2H-MoSe2, neutral selenium-site vacancy, 24-atom cell / PBE+D3(BJ) / calculated largest energy gap near the Fermi level: 0.216 eV / calculated HOMO-LUMO energy gap ΔEHL: 0.216 eV [lab value: undoped MoSe2 (2H, P63/mmc): band gap = 1.1 eV (indirect)]
CaBr2 in No. 58, on the lattice of CaCl2 / TPSS / effective mass of electrons: 0.75 m₀
Zn2SrSb2 in No. 164 / r²SCAN+rVV10 / density ρ: 5.73 g/cm3 / decomposition energy ΔEd (compound minus competing phases): -34 meV per atom / atomization energy per atom: 2.77 eV per atom
RhNi2CoCa2 in No. 12 / r²SCAN / formation enthalpy: -0.17 eV per atom